Computed values

compound	symmetry	theory	result
Ga2PSb	Pmn21	PBEsol+D3(BJ)	volume of the unit cell (8 atoms) 188.4 Å³; volume per atom 23.55 Å³
NbAlO4	Pnc2	r2SCAN+D3(BJ)-ATM	conventional cell volume 120.4 Å³; number of formula units Z 2
VCaO3	P4mm	r2SCAN+U	unit cell volume (5 atoms) 56.95 Å³
RuVN	P4/nmm	PBEsol	unit cell volume (6 atoms) 61.60 Å³
MnSnP2O8	P21/m	r2SCAN+U	conventional cell volume (Z = 2) 296.4 Å³
GeBi2Te4	I-4m2	MACE-MPA-0 (machine-learned potential)	cell volume V 474.5 Å³; number of formula units Z 2
AlB2-type TaB2	P6/mmm	MS1	volume of the unit cell 27.22 Å³; number of atoms in the cell 3; volume per atom 9.072 Å³
MgAg12Al6	R-3	r2SCAN	unit cell volume (hexagonal axes) 944.5 Å³; number of formula units Z 3
Co13Y3C2	P6/mmm	PBE	unit cell volume 227.3 Å³; number of formula units Z 1
NdCsTe2	R-3m	HSE06	unit cell volume (hexagonal axes) 504.5 Å³; number of atoms in the cell 12; volume per atom 42.04 Å³
Pb3CdSe4	R-3m	PET-OMAD-S (machine-learned potential)	unit-cell volume (hexagonal axes, Z = 3) 642.4 Å³
Co3Li4Si	R32	PBE	cell volume (hexagonal axes, Z = 6) 609.1 Å³; volume per atom 12.69 Å³
Cu2GaGe	P21/m	r2SCAN	cell volume V (Z = 20) 1242 Å³
MoW2Te6	P-62m	r2SCAN+D4	conventional cell volume (Z = 1) 256.8 Å³
SrGaGeH	P3m1	PBEsol	cell volume (Z = 1) 74.33 Å³
Al7P2As4Sb	R3m	PET-OMAD-S (machine-learned potential)	unit cell volume (hexagonal axes, 42 atoms) 963.5 Å³
La6Sn3O2	I4/mmm	r2SCAN	conventional cell volume (22 atoms) 642.5 Å³; volume per atom 29.20 Å³
Ga3AuZr2	R-3m	SOGGA11	cell volume (hexagonal axes, Z = 3) 324.9 Å³
TiRuAgCu	I-4m2	PET-MAD-S 1.6 (machine-learned potential)	volume of the unit cell 115.2 Å³; number of atoms in the cell 8
SiGe	P21	MACE-MPA-0 (machine-learned potential)	volume of the unit cell 237.0 Å³; number of formula units Z 6; volume per atom 19.75 Å³
BiSnAg	P-43m	BLYP	unit cell volume 365.6 Å³; number of atoms in the cell 12; volume per atom 30.47 Å³
MoO3	P213	r2SCAN+U	cell volume 1101 Å³; number of atoms in the cell 64
NiCrO(PO4)	C2/c	r2SCAN	unit cell volume (Z = 4) 339.2 Å³
bcc Bi	-	PET-OMAD-S (machine-learned potential)	conventional cell volume 59.77 Å³; number of atoms in the cell 2
SnZn5Ag6	P2/m	r2SCAN	unit-cell volume 198.2 Å³; number of formula units Z 1
KNaC2	Pnma	r2SCAN	conventional cell volume 305.8 Å³; number of formula units Z 4; volume per atom 19.11 Å³
Cd4CCl4	I4/mmm	PBEsol	unit cell volume 337.7 Å³; number of formula units Z 2
NbTaN	P21/m	PET-OMAD-S (machine-learned potential)	cell volume V (Z = 2) 79.41 Å³
Pd5IrSi3	I-4m2	r2SCAN+rVV10	conventional cell volume 270.0 Å³; number of formula units Z 2
HgCd2Se3	Cc	r2SCAN+rVV10	volume of the conventional unit cell (24 atoms) 686.2 Å³; volume per atom 28.59 Å³
HfSeTe	P63mc	r2SCAN+D3(BJ)	conventional cell volume (6 atoms) 168.1 Å³; volume per atom 28.01 Å³
InScN2	P-4m2	PBE0	volume of the unit cell 59.78 Å³; number of formula units Z 1